Calculated properties

MoTaSnSe6 (P3m1) by r2SCAN+rVV10 (remark: without LO-TO splitting) → top zone-centre optical mode 287 cm⁻¹
B₁₃C₂ (R3̄m) by r²SCAN (remark: without LO-TO splitting) → top zone-centre optical mode 1573 cm⁻¹
PbGeTe₄ (I422), +1% biaxial strain in the (001) plane by PBEsol (remark: without LO-TO splitting) → top zone-centre optical mode 164 cm⁻¹
Ge₂SSeTe₂ (P3m1) by rVV10 (remark: without LO-TO splitting) → top zone-centre optical mode 313 cm⁻¹
C₇H₈Se (P2₁), at 1 GPa by rVV10 (remark: without LO-TO splitting) → top zone-centre optical mode 3135 cm⁻¹
InAl2N2Sb (Cm) by PBEsol (remark: without LO-TO splitting) → top zone-centre optical mode 806 cm⁻¹
Sc₂AgGa₂ (P4/mbm) by HISS (remark: without LO-TO splitting) → top zone-centre optical mode 280 cm⁻¹
AuAlSe₂ (I4̄2d) by r2SCAN+D3(BJ)-ATM (remark: without LO-TO splitting) → top zone-centre optical mode 355 cm⁻¹
Fe3CuPtNi7 (Pmmm) by PBEsol (remark: without LO-TO splitting) → top zone-centre optical mode 280 cm⁻¹
Cd₄ZnSTe₄ (R3m) by PET-OMAD-S (machine-learned potential) (remark: without LO-TO splitting) → top zone-centre optical mode 269 cm⁻¹
HfTaNi₆ (P6̄m2) by PBEsol (remark: without LO-TO splitting) → top zone-centre optical mode 270 cm⁻¹
Hg4S2SeTe (R3m) by PBEsol (remark: without LO-TO splitting) → top zone-centre optical mode 267 cm⁻¹
TiIrRuGe (I-4m2) by PBEsol (remark: without LO-TO splitting) → top zone-centre optical mode 258 cm⁻¹
InTe, ultrathin sheet, on the lattice of InSe by r²SCAN (remark: without LO-TO splitting) → top zone-centre optical mode 224 cm⁻¹
Ta₉Sn₂Pb (C2/m), -3.6% biaxial strain in the (100) plane by PET-OMAD-S (machine-learned potential) (remark: without LO-TO splitting) → top zone-centre optical mode 213 cm⁻¹
Sc₂InGa₃N₆ (P3̄m1) by PET-OMAD-S+D3(BJ) (machine-learned potential) (remark: without LO-TO splitting) → top zone-centre optical mode 671 cm⁻¹